Computed values

Formula; Symmetry; Theory; Remark; Result
potassium hyperoxide; Immm; r²SCAN; -; unit cell volume (6 atoms) 100.8 Å³
NbTiZn2; P4/mmm; r²SCAN+D3(BJ); -; "unit cell volume (Z = 1) 60.64 Å³; volume per atom 15.16 Å³"
Cs2SF4Cl2; I4/m; PBEsol; -; "unit cell volume 492.4 Å³; number of formula units Z 2"
BaHgO2; R-3m; r²SCAN; -; "unit cell volume (hexagonal axes) 286.2 Å³; number of formula units Z 3"
ordered Sc0.5In0.5N; Pna21; PET-MAD-S 1.6+D3(BJ) (machine-learned potential); -; "unit cell volume 237.1 Å³; number of atoms in the cell 16"
Li3Na; Fm-3m; PET-OMAD-S (machine-learned potential); -; "unit cell volume 388.9 Å³; number of formula units Z 4"
CsF6KPb; P3m1; SevenNet-0 (machine-learned potential); -; "unit cell volume (9 atoms) 179.1 Å³; volume per atom 19.90 Å³"
B4LaTa; P6/mmm; r²SCAN; -; unit cell volume (Z = 1) 66.84 Å³
Fe2MnNi6Pd3; Pm; PBEsol; -; "unit cell volume 142.8 Å³; number of formula units Z 1; volume per atom 11.90 Å³"
Cr3Ir; Pm-3n; LDA; doubtful; "unit cell volume 94.82 Å³; number of formula units Z 2"
HgMg4SSe4; R3m; HSE12s; -; "unit cell volume (hexagonal axes) 783.7 Å³; number of atoms in the cell 30"
Nb; Fm-3m; r²SCAN; -; "unit cell volume (4 atoms) 74.73 Å³; volume per atom 18.68 Å³"
CuGa2InTe4; I-42m; PET-OMat-S (machine-learned potential); -; "unit cell volume 530.2 Å³; number of formula units Z 2"
AlIn2NSb2; I-4m2; LDA; -; "unit cell volume 300.4 Å³; number of formula units Z 2"
SiS2-type beryllium dichloride; -; rev-vdW-DF2; -; "unit cell volume 259.5 Å³; number of atoms in the cell 12; volume per atom 21.63 Å³"
SSbU; P4/nmm; PBEsol; -; "unit cell volume 131.3 Å³; number of formula units Z 2"
R8 germanium; -; Tersoff (force field); doubtful: it relaxed to a cell whose proportions differ from the given one's by over 8%; "unit cell volume (hexagonal axes) 496.1 Å³; number of atoms in the cell 24; volume per atom 20.67 Å³"
face-centered cubic palladium; -; r²SCAN; -; "unit cell volume 60.32 Å³; number of atoms in the cell 4"
C17H11Cl3N2O3; P-1; r²SCAN+rVV10; -; unit cell volume (72 atoms) 786.2 Å³
Zr2TiGeO8; Imm2; SevenNet-0 (machine-learned potential); -; "unit cell volume 282.8 Å³; number of atoms in the cell 24; volume per atom 11.78 Å³"
Ag2GeMgSe4; I-42m; PET-MAD-S 1.6 (machine-learned potential); -; unit cell volume (Z = 2) 413.4 Å³
CoCu2Pd3Sn6; P-3m1; CHGNet 0.3.0 (machine-learned potential); -; unit cell volume (Z = 1) 234.9 Å³
trimolybdenum heptaantimonide; Im-3m; BLYP; -; unit cell volume (40 atoms) 964.4 Å³
B36HfSc17; R-3m; r²SCAN; -; unit cell volume (hexagonal axes, 162 atoms) 1626 Å³